YGe3 (space group Cmcm, no. 63), (100) in-plane biaxial strain of +2%, no out-of-plane cell relaxation; HSE06 hybrid DFT; electronic density of states near the Fermi level (within about 0.2 eV): 0.302 states/eV per atom; total energy per atom referenced to zero strain: 9.337 meV per atom; mean biaxial stress (tension positive): 3.441 GPa
CaGeO3 perovskite (space group Pnma); r2SCAN meta-GGA; computed Eg: 2.8 eV
RbTlAl2Cl8 (space group R-3, no. 148); r2SCAN+rVV10 shifted to the HSE06 gap; lowest photon energy with direct absorption coefficient α_dir ≥ 1 μm⁻¹: 5.98 eV; computed excess of the optical onset over the energy gap: 0.05 eV; lowest photon energy with direct absorption coefficient α_dir ≥ 10 μm⁻¹: 6.47 eV; direct optical absorption coefficient α at λ = 589 nm: 0.00 per μm; η_max of an ideal 0.5 μm thick solar cell (direct transitions only): 0.0 %
Sr2W2N5 (space group C2/m, no. 12), (010) face, outermost layer Sr2W2N5, subsurface Sr2W2N5; r2SCAN meta-GGA; surface energy γ: 1.2 J m-2
MnPd7Sb2 (space group I4/mmm); r2SCAN meta-GGA; interband ε2 at 3 eV: 11; interband ε2 at 5 eV: 5.4
Bi2In4S9 (space group P-3c1, no. 165), vacant S site (VS), 12g position, fractional coordinates 0.03, 0.38, 0.92, growth environment where the defect forms most readily; r2SCAN with HSE06 band edges; E_form (EF at midgap): 0.61 eV
BaCd2 (space group Imma, no. 74); HSE06 hybrid DFT; computed Eg: 0.0 eV
Mg2STe (space group P3m1, no. 156); CHGNet 0.3.0 (machine-learned potential); lowest zone-centre optic mode frequency (negative when imaginary): 22.12 cm-1
WCrNi (space group Imma, no. 74), ε_biax = -1% in the (010) plane; r2SCAN meta-GGA; electronic density of states near the Fermi level (within about 0.2 eV): 1.081 states/eV per atom; mean biaxial stress (tension positive): -4.314 GPa
AgCrIrO6 (space group P-31c, no. 163); r2SCAN meta-GGA; ρλ product along the least favorable axis: 47.3 ×10⁻¹⁶ Ω m²
Y4PdAl (space group F-43m); r2SCAN meta-GGA; shear modulus μ: 27.5 GPa; Young's modulus: 72.0 GPa; Poisson's ratio ν: 0.31; mass density: 5.14 g/cm^3; bulk modulus of elasticity: 62.6 GPa; Ranganathan–Ostoja-Starzewski anisotropy index: 0.01
Ta2NbMoB4 (space group Amm2, no. 38); r2SCAN meta-GGA; single-crystal elastic constant C11: 581 GPa; single-crystal elastic constant C12: 185 GPa; single-crystal elastic constant C13: 147 GPa; single-crystal elastic constant C22: 523 GPa; single-crystal elastic constant C23: 172 GPa; single-crystal elastic constant C33: 580 GPa